Simulation summary

KYP2S7 (P21/c)
functional: DFT-r2SCAN
hull distance: 0.0 meV/atom
cohesive energy of the solid: 4.01 eV/atom
theoretical density: 2.57 g cm⁻³